Crystal & Space group & Case & Functional & Remark & Result \\
\hline
La$_{6}$MoO$_{12}$ & R-3 & for T = 600 K & DFT (r2SCAN) & - & phononic part of the thermal conductivity for heat flow along the crystallographic a axis 1.7 W m⁻¹ K⁻¹; κ$_{L}$ along b 1.7 W m⁻¹ K⁻¹; c-axis phonon thermal conductivity k$_{ph}$ 2.1 W m⁻¹ K⁻¹ \\
RaCa2(CO3)2F2 & Cmcm & - & DFT (r2SCAN) & - & mean atoms-in-molecules (AIM) basin volume for Ra 27.7 Å3; mean atoms-in-molecules (AIM) basin volume for Ca 11.6 Å3; mean atoms-in-molecules (AIM) basin volume for C 2.9 Å3; mean atoms-in-molecules (AIM) basin volume for O 14.8 Å3; mean atoms-in-molecules (AIM) basin volume for F 15.7 Å3 \\
Ba6Sc2Al4O15 & P2/c & N on O's site, site 2e at 0 0.72 0.25, in the growth that favours it most & r2SCAN with HSE06 band edges & further charges may be stable & formation energy in the +3 charge state with the Fermi level at the valence band maximum -2.58 eV; formation energy in the +2 charge state with the Fermi level at the valence band maximum -1.66 eV; formation energy in the +1 charge state with the Fermi level at the valence band maximum 0.25 eV; formation energy in the 0 charge state with the Fermi level at the valence band maximum 2.09 eV; formation energy in the -1 charge state with the Fermi level at the valence band maximum 4.35 eV \\
LaNb$_{2}$Ge$_{2}$ & I4/mmm & - & DFT (r2SCAN) & - & shear modulus 52 GPa; elastic modulus 136 GPa \\
NaF(100)/hexagonal BN(0001) stack, lattice match 2 & - & - & r2SCAN+rVV10 & - & W$_{sep}$ 0.285 J m-2; shortest interatomic distance across the interface 2.98 Å; interfacial dipole -0.246 eV \\
palladium(II) disulfate (PdS$_{2}$O$_{7}$) & P2$_{1}$/c & for T = 300 K & DFT (r2SCAN) & - & wavenumber below which vibrational modes carry 90% of the heat current 87 cm^-1 \\
HfNb2Cu & P4/mmm & - & hybrid DFT (HSE06) & - & theoretical bandgap 0.0 eV \\
niobium dioxide chloride (NbO$_{2}$Cl) & Pnma & - & r2SCAN+rVV10 & - & electron effective mass 0.90 m_0 \\